Calculated properties

DFT (PBEsol) gives Bi2O2Se (bismuth oxyselenide) (I4/mmm) a cell volume (10 atoms) of 182.6 Å³.
DFT (r2SCAN) gives Cd5STe4 (I-4) a unit cell volume of 660.2 Å³ and a number of formula units Z of 2.